Computed values

Fe5Pd7 [C2/m], (100) surface, 13.2 Å film by LDA (remark: doubtful: it includes the strain energy of another functional's geometry) → surface energy per unit area 2.7 J/m^2
Ti2RuCu [P4/mmm, No. 123], (100) slab by r²SCAN → surface energy per unit area 2.2 J/m^2
Ta6Mo5Mn [Immm], (011) surface, ending in half a plane of Mn over Ta by r²SCAN → surface energy per unit area 3.1 J/m^2
CuScCr4S8 [F-43m, No. 216], (311) slab by r²SCAN (remark: may be polar) → surface energy per unit area 0.7 J/m^2
LuPtSn [P-62m, No. 189], (11-21) slab by r²SCAN → surface energy per unit area 1.1 J/m^2
B2 ScRu [Pm-3m, No. 221], (210) slab by r²SCAN → surface energy per unit area 2.2 J/m^2
ScMnFe [Imma, No. 74], (011) slab, outermost layer a half layer of Fe, subsurface Sc by r²SCAN → surface energy per unit area 1.9 J/m^2
potassium barium phosphate [Pnma, No. 62], (101) slab, outermost layer 2 O, subsurface K by r²SCAN → surface energy per unit area 0.6 J/m^2